According to r2SCAN meta-GGA, SrRhGe3 (I4mm) (remark: metallic, and in good metals electrons carry most of the heat) has an electronic thermal conductivity LσT at 300 K (Wiedemann–Franz) of 26 W/(m·K), a K/G of 2.19, a longitudinal wave velocity of 4.63 km s⁻¹, a transverse acoustic velocity of 2.47 km s⁻¹, an average acoustic velocity of 2.75 km s⁻¹, a θD of 302 K and a minimum lattice thermal conductivity of 0.72 W/(m·K).